Computed values

LiAuAl in P6₃/mmc | DFT (r2SCAN) | absorption cross section per unit volume of a small sphere in water from 400 to 700 nm 18 μm²/μm³ | absorption cross section per unit volume of a small sphere in water from 700 to 1350 nm 2.7 μm²/μm³
Pd7BiSb2 in I4/mmm | DFT (r2SCAN) | absorption cross section per unit volume of a small sphere in water from 400 to 700 nm 21 μm²/μm³ | absorption cross section per unit volume of a small sphere in water from 700 to 1350 nm 5.2 μm²/μm³
LaMg₉Zn₃ in C2/m | DFT (r2SCAN) | absorption cross section per unit volume of a small sphere in water from 400 to 700 nm 11 μm²/μm³ | absorption cross section per unit volume of a small sphere in water from 700 to 1350 nm 2.5 μm²/μm³
TiV₄Mo₃ in P4/mmm | DFT (r2SCAN) | absorption cross section per unit volume of a small sphere in water from 400 to 700 nm 10 μm²/μm³ | absorption cross section per unit volume of a small sphere in water from 700 to 1350 nm 4.4 μm²/μm³
CaAu₅Ge₂ in Immm | DFT (r2SCAN) | absorption cross section per unit volume of a small sphere in water from 400 to 700 nm 20 μm²/μm³ | absorption cross section per unit volume of a small sphere in water from 700 to 1350 nm 5.5 μm²/μm³
Zr₄Os₂C in Fd-3m | DFT (r2SCAN) | absorption cross section per unit volume of a small sphere in water from 400 to 700 nm 12 μm²/μm³ | absorption cross section per unit volume of a small sphere in water from 700 to 1350 nm 3.5 μm²/μm³
Y₅Ni₂As in I4/mcm | DFT (r2SCAN) | absorption cross section per unit volume of a small sphere in water from 400 to 700 nm 20 μm²/μm³ | absorption cross section per unit volume of a small sphere in water from 700 to 1350 nm 6.0 μm²/μm³
YbOsO₃ in Cmcm | DFT (r2SCAN) | absorption cross section per unit volume of a small sphere in water from 400 to 700 nm 5.3 μm²/μm³ | absorption cross section per unit volume of a small sphere in water from 700 to 1350 nm 5.9 μm²/μm³